Calculations on half-Heusler MnNiSb with MACE-MPA-0 (machine-learned potential) yield a cell volume (Z = 4) of 207.7 Å³.

Calculations on D03 AlCu3 with EAM (force field) yield a unit cell volume of 211.5 Å³, a number of atoms in the cell of 16 and a volume per atom of 13.22 Å³.

Calculations on PPb (Fm-3m) with r2SCAN yield a volume of the conventional unit cell (Z = 4) of 192.0 Å³.

Calculations on monoclinic disilver carbonate with SevenNet-l3i5+D3(BJ) (machine-learned potential) yield a volume of the unit cell of 151.1 Å³ and a number of atoms in the cell of 12.

Calculations on GaInO3 (R3c) with SevenNet-l3i5 (machine-learned potential) yield a unit-cell volume (hexagonal axes) of 345.2 Å³ and a number of atoms in the cell of 30.

With r2SCAN, we obtain for MgNZr2 (R3m) a unit-cell volume (hexagonal axes) of 218.0 Å³ and a number of atoms in the cell of 12.

Calculations on CdO2SeV (P4/mmm) with PET-OMat-S (machine-learned potential) yield a unit cell volume (5 atoms) of 78.62 Å³.

Calculations on LaTeCl (P4/nmm) with PBEsol yield a cell volume (Z = 2) of 164.4 Å³.

With r2SCAN, we obtain for HgMgS2 (R3m) a unit cell volume (hexagonal axes) of 291.5 Å³ and a number of formula units Z of 3.

Calculations on AlInP2 (R3m) with PBEsol yield a volume of the conventional unit cell (hexagonal axes) of 548.0 Å³, a number of formula units Z of 6 and a volume per atom of 22.83 Å³.

Calculations on Ge5Si7 (Cm) with GFN1-xTB (tight binding) yield a cell volume of 549.9 Å³, a number of formula units Z of 2 and a volume per atom of 22.91 Å³.

With PBE+D3, we obtain for KZnCO3F (P-6m2) a cell volume (Z = 1) of 90.23 Å³.